DFT results

## rhombohedral I6O18Rb2Sc [R-3, no. 148]
r²SCAN results
mean Bader charge (Rb): 0.90 e
mean Bader charge (Sc): 2.18 e
mean Bader charge (I): 2.73 e
mean Bader charge (O): -1.13 e

## rhombohedral F6FrTa [R-3, no. 148]
r²SCAN results
mean Bader charge (Fr): 0.98 e
mean Bader charge (Ta): 3.29 e
mean Bader charge (F): -0.71 e

## trigonal As2CeLi2 [P-3m1, no. 164]
r²SCAN results
mean Bader charge (Li): 0.87 e
mean Bader charge (Ce): 1.66 e
mean Bader charge (As): -1.70 e

## tetragonal Pd5SZn [P4/mmm, no. 123]
r²SCAN results
mean Bader charge (Pd): -0.04 e
mean Bader charge (Zn): 0.58 e
mean Bader charge (S): -0.38 e

## orthorhombic AuIn2Te [Pmn21, no. 31]
r²SCAN+rVV10 results
mean Bader charge (Au): -0.77 e
mean Bader charge (In): 0.66 e
mean Bader charge (Te): -0.54 e

## NbPSe [Immm]
r²SCAN results
mean Bader charge (Nb): 1.51 e
mean Bader charge (P): -0.73 e
mean Bader charge (Se): -0.78 e

## triclinic NiNp3O10 [P-1, no. 2]
r²SCAN+U results
mean Bader charge (Ni): 1.45 e
mean Bader charge (Np): 2.89 e
mean Bader charge (O): -1.01 e

## monoclinic Ca3Sb3Sm [Cc, no. 9]
r²SCAN+rVV10 results
mean Bader charge (Ca): 1.38 e
mean Bader charge (Sm): 1.55 e
mean Bader charge (Sb): -1.90 e

## orthorhombic Br6Cs2RbSc [Pmmn, no. 59]
r²SCAN+rVV10 results
mean Bader charge (Cs): 0.87 e
mean Bader charge (Rb): 0.84 e
mean Bader charge (Sc): 1.94 e
mean Bader charge (Br): -0.75 e

## monoclinic LiNa2O6Pt2 [C2/m, no. 12]
r²SCAN results
mean Bader charge (Na): 0.88 e
mean Bader charge (Li): 0.90 e
mean Bader charge (Pt): 1.66 e
mean Bader charge (O): -1.00 e

## orthorhombic Hf4N2Rh [Cmcm, no. 63]
r²SCAN results
mean Bader charge (Hf): 1.59 e
mean Bader charge (Rh): -2.39 e
mean Bader charge (N): -1.99 e

## monoclinic CsO8TaV2 [P21/m, no. 11]
r²SCAN results
mean Bader charge (Cs): 0.92 e
mean Bader charge (Ta): 3.10 e
mean Bader charge (V): 2.28 e
mean Bader charge (O): -1.07 e